First-principles data

compound, space group, case, method, remark, result
orthorhombic Sn4PdRhBa2, "Amm2, no. 38", +3% isotropic strain within the (100) plane, TPSS, "doubtful: the k-mesh, or the interpolation on it, may be too coarse", density of states within about 0.2 eV of the Fermi energy 0.477 states/eV per atom
monoclinic ordered Hf0.5Zr1.5Se3, "C2/m, no. 12", (010) facet, DFT-r2SCAN, -, workfunction 4.2 eV